[r2SCAN] Cr2(CN2)3 (chromium carbodiimide) (R-3c): total magnetic moment per formula unit = 6.00 μB
[PBE] NiPd (R-3m): total magnetic moment = 1.02 μB per formula unit
[PBE+D3(BJ)] RuSbBr6 (P-31m) (remark: another spin order may be lower): net magnetic moment = 0.93 μB per formula unit
[r2SCAN+rVV10] ScSiSe (P-3m1): magnetic moment = 0.00 μB per formula unit
[r2SCAN+U] SrNiCo2F8 (P2/m): magnetic moment = 0.00 μB per formula unit
[r2SCAN] MnPt2Sn4 (R-3m) (remark: other calculations of this phase find no net moment): net magnetic moment = 3.93 μB/formula unit
[AM05] ZnMoF6 (R-3): total spin moment = 2.0 μB/formula unit
[r2SCAN] Sr6MgH12Br2 (P-3): net magnetic moment = 0.00 μB/formula unit
[r2SCAN] CuInGeSe4 (I-4): magnetic moment = 0.00 μB per formula unit
[optB88-vdW] Mn2CoSn (F-43m) (remark: other calculations of this phase find no net moment): total magnetic moment = 7.41 μB per formula unit
[PBE] KMgAs (P63/mmc): magnetic moment = 0.00 μB/formula unit
[PBE+U] Sr2FeBiO6 (I4/mmm): net magnetic moment = 0.00 μB per formula unit
[PBEsol] Zr4FeNi (P4/mmm) (remark: another spin order may be lower): total magnetic moment = 0.58 μB per formula unit
[r2SCAN+rVV10] Na3OBr (trisodium oxybromide) (Pm-3m): total spin moment = 0.00 μB per formula unit
[r2SCAN] Ga2UO6 (P-31m): net magnetic moment = 0.00 μB/formula unit
[r2SCAN] ScCo2Be (Fm-3m): net magnetic moment = 0.00 μB per formula unit
[r2SCAN] Cs2MgSn4 (F-43m): total spin moment = 0.00 μB/formula unit
[PBEsol] HfVSe4 (Pc) (remark: another spin order may be lower): net moment = 1.03 μB/formula unit
[r2SCAN+rVV10] KCuZnTe2 (I-4m2): total spin moment = 0.00 μB/formula unit
[PBE] TiCrSe2 (P-3m1) (remark: other calculations of this phase find no net moment): total spin moment per formula unit = 3.72 μB
[r2SCAN] Hf5CuGe3 (P63/mcm): total spin moment per formula unit = 0.00 μB
[BEEF-vdW] FeCo2Zn3 (Cmmm) (remark: another spin order may be lower): magnetic moment = 4.77 μB per formula unit
[r2SCAN] CoFe2O4 (Imma): magnetic moment = 3.00 μB per formula unit
[r2SCAN] Ca3MgHg4 (Im-3m): magnetic moment per formula unit = 0.00 μB